DFT results

Calculations on ZnMn2S4 (Fd-3m) with MACE-MPA-0 (machine-learned potential) yield a conventional cell volume of 1007 Å³ and a number of atoms in the cell of 56. Calculations on Y2F3Cl3 (P-6m2) with r²SCAN+rVV10 yield a conventional cell volume of 135.0 Å³ and a number of atoms in the cell of 8. With r²SCAN, we obtain for PdB3 (P4/mmm) a conventional cell volume of 80.16 Å³ and a number of formula units Z of 2. With PBE, we obtain for W3NbO8 (P2/m) a conventional cell volume (Z = 1) of 137.7 Å³. Calculations on Ca3GeO (Imma) with PBEsol yield a conventional cell volume (Z = 4) of 407.9 Å³. Calculations on BiSc3S2 (Immm) with PBEsol yield a conventional cell volume (12 atoms) of 241.3 Å³. Calculations on SnPb2S2Se (P3m1) with revPBE yield a conventional cell volume (6 atoms) of 168.1 Å³. Calculations on Cu3HfSi2 (C2/m) with r²SCAN yield a conventional cell volume of 331.4 Å³, a number of formula units Z of 4 and a volume per atom of 13.81 Å³. Calculations on Ti2S2SeTe (P3m1) with rVV10 yield a conventional cell volume of 133.4 Å³, a number of formula units Z of 1 and a volume per atom of 22.23 Å³. Calculations on body-centered cubic Sr with PBEsol yield a conventional cell volume (2 atoms) of 101.8 Å³ and a volume per atom of 50.89 Å³. Calculations on Nb3YO6 (C2/m) with r²SCAN yield a conventional cell volume (Z = 2) of 257.8 Å³. With r²SCAN+D3(BJ), we obtain for VMo2WSe8 (Pm) a conventional cell volume (12 atoms) of 243.8 Å³. With r²SCAN+rVV10, we obtain for SnGeN2 (I-42d) a conventional cell volume of 228.0 Å³, a number of formula units Z of 4 and a volume per atom of 14.25 Å³. Calculations on GaAgPtPd (I4/mmm) with r²SCAN yield a conventional cell volume (16 atoms) of 244.8 Å³. With r²SCAN, we obtain for Tm3CeS6 (P21/m) a conventional cell volume of 459.8 Å³ and a number of formula units Z of 2. Calculations on InTi4CN2 (P-6m2) with GFN1-xTB (tight binding) yield a conventional cell volume of 81.38 Å³ and a number of atoms in the cell of 8.